{"compound": "NiAs-type NiTe", "space_group": "P63/mmc", "method": "r2SCAN+rVV10", "cell volume V (Z = 2) [Å³]": 72.04}
{"compound": "MgIrCuGa", "space_group": "No. 216", "method": "MACE-MPA-0 (machine-learned potential)", "cell volume V [Å³]": 230.7, "number of formula units Z": 4}